DFT results

formula  symmetry  theory  remark  net moment per formula unit [μB]
NiNb2O6  P42/mnm  DFT (PBE)  other calculations of this phase find no net moment  2.00
hexagonal PrNi2Si3  #191  DFT (PBE)  -  0.00